Computed values

Ca2ZnSi2O7 in P-421m by HSEsol -> conventional cell volume (24 atoms) 298.8 Å³, volume per atom 12.45 Å³
Pb5Si2Sn in I-4 by vdW-DF-cx -> conventional cell volume (16 atoms) 564.4 Å³
RuZr5 in P4/mmm by r²SCAN -> conventional cell volume (6 atoms) 127.5 Å³, volume per atom 21.25 Å³
TaTi in R-3m by EAM (force field) -> conventional cell volume (hexagonal axes) 106.4 Å³, number of formula units Z 3
AgCuS in Cmcm by PBEsol -> conventional cell volume (Z = 4) 211.4 Å³
TlBiMoO5 in P-1 by r²SCAN -> conventional cell volume 297.1 Å³, number of formula units Z 2
CdLi2Se4Sn in I-42m by HSE06 -> conventional cell volume 418.8 Å³, number of atoms in the cell 16
BaN2Zr in R-3m by r²SCAN -> conventional cell volume (hexagonal axes, Z = 3) 191.0 Å³, volume per atom 15.92 Å³
B2InP3 in P3m1 by rev-vdW-DF2 -> conventional cell volume 95.20 Å³, number of formula units Z 1
Mo2V2S3Te5 in P3m1 by vdW-DF2 -> conventional cell volume 307.5 Å³, number of formula units Z 1
BiO5Tc in P-1 by r2SCAN+rVV10 -> conventional cell volume 477.4 Å³, number of formula units Z 4, volume per atom 17.05 Å³
MnNaTe2 in P-3m1 by r²SCAN -> conventional cell volume 108.5 Å³, number of formula units Z 1